Task: estimate the r²SCAN + spin-orbit coupling result for VZn2 [Cmcm].
Answer: orbital moments (spins along c, V) -0.023 μB

Q: What does r²SCAN + spin-orbit coupling give for Zr3Fe8Sn [R3m, rhombohedral]?
A: The orbital moments (spins along c, Sn) is 0.004 μB.

Q: What does r²SCAN + spin-orbit coupling give for Mn3Co [I4/mmm, tetragonal]?
A: The orbital moments (spins along c, Co) is 0.048 μB and the orbital moments (spins along a, Co) is 0.047 μB.

Q: What does r²SCAN + spin-orbit coupling give for ScTiNb [P4/nmm, tetragonal]?
A: The orbital moments (spins along c, Nb) is -0.004 μB and the orbital moments (spins along [1 −1 0], Nb) is -0.003 μB.

Q: What does r²SCAN + spin-orbit coupling give for ScNiRhPd [Pmmm]?
A: The orbital moments (spins along c, Ni) is 0.058 μB and the orbital moments (spins along a, Ni) is 0.048 μB.

Q: What does r²SCAN + spin-orbit coupling give for LiCoAs [P4/nmm]?
A: The orbital moments (spins along [1 −1 0], Co) is 0.047 μB and the orbital moments (spins along [110], Co) is 0.030 μB.

Task: estimate the r²SCAN + spin-orbit coupling result for K2SrCu(NO2)6 [Fmmm].
Answer: orbital moments (spins along a, Cu) 0.018 μB and orbital moments (spins along b, Cu) 0.023 μB

Task: estimate the r²SCAN + spin-orbit coupling result for Na2HgGaF8 [Cmmm, orthorhombic].
Answer: orbital moments (spins along a, Hg) 0.036 μB and orbital moments (spins along c, Hg) 0.144 μB

Task: estimate the r²SCAN + spin-orbit coupling result for Hf2FeRh [P4/mmm, tetragonal].
Answer: orbital moments (spins along c, Fe) 0.031 μB, orbital moments (spins along c, Rh) -0.002 μB and orbital moments (spins along a, Rh) 0.012 μB

Q: What does r²SCAN + spin-orbit coupling give for YMnRuC2 [I-4m2, tetragonal]?
A: The orbital moments (spins along c, Y) is -0.003 μB, the orbital moments (spins along c, Ru) is 0.005 μB and the orbital moments (spins along a, Ru) is 0.008 μB.

Q: What does r²SCAN + spin-orbit coupling give for Ni2Pd5Au5 [C2/m, monoclinic]?
A: The orbital moments (spins along b, Ni) is 0.075 μB.

Q: What does r²SCAN + spin-orbit coupling give for Sr2CoAuN [P4/mmm]?
A: The orbital moments (spins along c, Co) is 0.044 μB and the orbital moments (spins along a, Co) is 0.057 μB.

Q: What does r²SCAN + spin-orbit coupling give for Mo2FePt [P4/mmm]?
A: The orbital moments (spins along c, Fe) is 0.050 μB and the orbital moments (spins along a, Fe) is 0.046 μB.

Task: estimate the r²SCAN + spin-orbit coupling result for Rh2PdSn [Fm-3m].
Answer: orbital moments (spins along a, Rh) 0.029 μB and orbital moments (spins along a, Pd) 0.017 μB

Task: estimate the r²SCAN + spin-orbit coupling result for FeCo2Ni [P4/mmm].
Answer: orbital moments (spins along c, Co) 0.070 μB, orbital moments (spins along c, Ni) 0.038 μB, orbital moments (spins along a, Co) 0.063 μB and orbital moments (spins along a, Ni) 0.034 μB

Task: estimate the r²SCAN + spin-orbit coupling result for CrCo2Pd6 [Fmmm].
Answer: orbital moments (spins along b, Co) 0.091 μB and orbital moments (spins along c, Co) 0.075 μB